r²SCAN+U+rVV10 predicts that RuMnRbCl6 (#149) has a net moment of 0.44 μB per atom. r2SCAN meta-GGA predicts that IrFe4Cr (#216) has a net moment of 1.26 μB per atom. r2SCAN meta-GGA gives IrURbO6 (#74) a net moment of 0.00 μB per atom. r2SCAN meta-GGA gives Ga8Li5NaSb2Te12 (#1) a net moment of 0.00 μB per atom. r2SCAN meta-GGA gives FeNi2Te2 (#11) a net moment of 0.60 μB per atom. r2SCAN meta-GGA gives TcScGe (#189) a net moment of 0.00 μB per atom. r²SCAN+rVV10 gives CoZnAg2S3 (#46) a net moment of 0.00 μB per atom. r2SCAN meta-GGA predicts that UFeKS3 (#63) has a net moment of 0.17 μB per atom. r2SCAN meta-GGA predicts that YMnSi2 (Pnma) has a net moment of 0.00 μB per atom. r2SCAN meta-GGA predicts that Cu2K2TeO6 (#12) has a net moment of 0.00 μB per atom. r²SCAN+rVV10 gives Sr2ScRuO6 (C2/m) a net moment of 0.00 μB per atom. r²SCAN+U gives NaCo2O4 (I41/amd) a net moment of 0.00 μB per atom. r2SCAN meta-GGA predicts that Ni8Mg3Ca (#160) has a net moment of 0.21 μB per atom. r2SCAN meta-GGA gives Ba7SnV16O64Se8 (#6) a net moment of 0.00 μB per atom. r²SCAN+rVV10 gives UTe4Br5 (#2) a net moment of 0.00 μB per atom. r2SCAN meta-GGA predicts that Al2Ca3Sb4 (#58) has a net moment of 0.00 μB per atom. r2SCAN meta-GGA predicts that In2Au2Sc3 (#65) has a net moment of 0.00 μB per atom. r2SCAN meta-GGA predicts that FeScGe (#139) has a net moment of 0.00 μB per atom. r²SCAN+rVV10 gives TaCs2Br2Cl4 (#139) a net moment of 0.11 μB per atom. r2SCAN meta-GGA predicts that Th7Ni2O12 (#164) has a net moment of 0.00 μB per atom. r2SCAN meta-GGA gives Mn2LaAsN2 (#11) a net moment of 0.00 μB per atom. r²SCAN+SOC predicts that PdCo5 (#123) has a net moment of 1.59 μB per atom. r2SCAN meta-GGA predicts that NiCo2Fe2 (#139) has a net moment of 2.10 μB per atom. r2SCAN meta-GGA predicts that PtNiO3 (#148) has a net moment of 0.00 μB per atom.